1. Zn₃BeO₄ in I-42m: DFT (r2SCAN) largest longitudinal piezoelectric stress coefficient 0.85 C/m², largest longitudinal piezoelectric strain coefficient 4.8 pC/N, largest longitudinal piezoelectric voltage coefficient 57.2 mV m/N, largest piezoelectric shear coefficient 8.5 pC/N, hydrostatic piezoelectric coefficient 0.0 pC/N, largest coupling of a longitudinal thickness vibration 3.2 %